Calculated properties

CdMgSSe [Pmn21]; optB88-vdW; theoretical electronic band gap 1.7 eV
K2Te4Ti3 [C2/m], (001) face; r²SCAN+rVV10; WF 2.9 eV
amorphous Zn20Sn20O60, interstitial carbon atom, averaged over sites, E_F = E_VBM, μ_C = E(graphite) per atom; DFT (r2SCAN) (remark: the same calculation in HSE06 failed its lab check; a learned potential made the glass; only 2 of 6 sites gave a value); formation energy of the defect with charge +3 -1.67 eV; formation energy of the defect with charge +1 0.76 eV
TiSi7C8 [Cm], neutral Ti interstitial, 64-atom cell, from the pure elements; DFT-PBEsol (remark: doubtful: the cell isn't fully relaxed); defect formation energy 3.7 eV
double perovskite Dy2MnNiO6, at T = 300 K; r²SCAN+U; phonon frequency at 50% of cumulative κ_lat (grain size 100 nm) 74 cm⁻¹; phonon frequency at 90% of cumulative κ_lat (grain size 100 nm) 254 cm⁻¹
LaGe deposited on SiGe(100); r²SCAN with HSE06 band edges; n-type Schottky barrier 0.44 eV; p-type Schottky barrier 0.60 eV
AgCsKP [P21/m]; r²SCAN+rVV10; formation enthalpy -0.4 eV per atom
Ba2F6Ni [I4/mmm]; hybrid DFT (HSE06); maximum absolute local magnetic moment on Ni (atomic-sphere integration) 1.73 μ_B [measured: ordered moment 1.9 μB (tetragonal, for Ni, 4.2 K)]
ordered Cd0.75Zn0.25S [P-43m], (110) face, outermost layer S, subsurface 2 Cd and, on the other side, outermost layer CdZnS2, subsurface S; DFT (r2SCAN); average surface energy 0.47 J m-2; average tensile surface stress (τ_11 + τ_22)/2 0.1 N/m
tetragonal sodium thiophosphate; diffusion Monte Carlo on cohesion (with LDA's fixed nodes); diffusion Monte Carlo cohesive energy 3.33 eV per atom
ordered Mg0.25Zn0.75Se [P-43m]; DFT (r2SCAN); ΔE_hull 14 meV per atom; E_coh 3.02 eV per atom; mass per unit volume 4.71 g/cm3
δ-lanthanum metaborate; hybrid DFT (HSE06); theoretical minimum direct band gap 6.93 eV; theoretical band gap with SOC 6.89 eV
lithium zirconium nitride [P-3m1], at T = 300 K; DFT (r2SCAN); median group velocity of heat-carrying phonons along the direction of highest thermal conductivity 4.0 km/s; median phonon scattering time for heat-carrying modes in the direction of best heat conduction 5.8 ps
MgO4Ru [P2/c]; DFT (r2SCAN); Ru quadrupolar coupling constant C_Q (absolute value) 121 MHz; highest NQR transition frequency for Ru 32.7 MHz
Li14O14Pb3Rb2 [Immm], at T = 300 K; DFT (r2SCAN); frequency at which the normalised accumulated lattice thermal conductivity reaches 50% 42 cm⁻¹; frequency at which the normalised accumulated lattice thermal conductivity reaches 90% 195 cm⁻¹
As2InZn [P2/m]; DFT (r2SCAN); volume 22 Å³/atom
PbBi6O4(PO4)4 [P-1]; hybrid DFT (HSE06); formation enthalpy -1.8 eV per atom
In3Sb2 [P-3m1]; r²SCAN+SOC; volume 31 Å³/atom
AlMn4Ti [F-43m], -3% biaxial strain parallel to (111); vdW-DF-cx; mean density of states in a window of roughly ±0.2 eV centred on E_F 1.216 states/eV per atom; strain energy 25.53 meV per atom; mean in-plane stress (negative in compression) -11.73 GPa
tantalum(IV) sulfide [P63/mmc]; r²SCAN+rVV10; modulus of the Ta atomic spin moment with SO coupling 0.18 μ_B; total spin moment M_spin with spin–orbit coupling (SOC) 0.40 μB per formula unit
La2Ni3PdSi4 [P-4m2]; DFT (r2SCAN); Pd quadrupolar coupling constant C_Q (absolute value) 8.69 MHz; highest NQR transition frequency for Pd 2.61 MHz
amorphous Sb39Ge19Te24Se18; r²SCAN+rVV10 (remark: a learned potential made the glass); mass density ρ_m 5.614 g/cm3; Young's modulus 25.105 GPa; mean coordination number 2.857; average nearest-neighbor bond length 2.740 angstrom; formation energy E_f 0.008 eV per atom
kagome-staircase nickel orthovanadate; r²SCAN+U; Ni RMS displacement per axis at 0 K 0.039 angstrom; V RMS displacement per axis at 0 K 0.036 angstrom; O RMS displacement per axis at 0 K 0.055 angstrom
gamma''-NbNi3 [I4/mmm]; derived from r²SCAN, and from the RPA on the lowest face (on RPBE's orbitals, with r²SCAN's relaxation); Rice–Thomson ratio μb/γ (b = atomic spacing, γ = RPA surface energy) 8.5
Cu3LaNi4O12 [Im-3], (310) face; DFT (r2SCAN); surface energy γ 1.4 J m-2
InPoSi [R-3m]; r²SCAN+rVV10; theoretical minimum direct band gap 0.23 eV; theoretical band gap with SOC 0.00 eV
Gd2NiPt2Sn3Y [Amm2]; DFT (r2SCAN); Sn 5p PDOS per atom integrated over occupied states 2.9; centroid of the occupied Sn 5p PDOS (E_F = 0) -3.11 eV
BiCrS2 [R-3m]; DFT (r2SCAN); volume-specific absorption cross-section σ_abs/V of a small sphere in H₂O (400–700 nm) 15 μm²/μm³; volume-specific absorption cross-section σ_abs/V of a small sphere in H₂O (700–1350 nm) 10 μm²/μm³
Ca2Cu2Ge2C [C2/m]; PET-OMat-S (machine-learned potential); lowest optical phonon frequency at Γ (imaginary shown as negative) 79.43 cm⁻¹
BrI3K2Te [Fmm2]; DFT (r2SCAN); harmonic mean of the directional hole effective masses 2.604 mₑ; polycrystalline shear modulus in the Voigt-Reuss-Hill approximation 4.81 GPa; Young's modulus E in the Hill approximation 12.43 GPa; mixing energy relative to K2TeI4 and K2TeBr4 in the I4/mmm structure 5.260 meV per atom; Poisson's ratio ν_H in the Hill approximation 0.291; longitudinal sound velocity v_l (polycrystalline) 2.101 km/s
BaNiO2 [Cmcm], substitutional praseodymium impurity at the barium site; DD-RSH-CAM (remark: 4f levels left out); donor level (+/0) above E_v 2.06 eV; donor level (+/0) below E_c 2.50 eV
CuLa2Si2 [C2/m], substitutional gallium impurity at the silicon site (3-fold site), sublattice concentration 1/12; r²SCAN+SOC; mean density of states in a window of roughly ±0.4 eV centred on E_F 0.601 states/eV per atom